We ran r²SCAN+SOC on RbCeS2 [R-3m] and found that its magnetic moment per formula unit is 0.99 μB.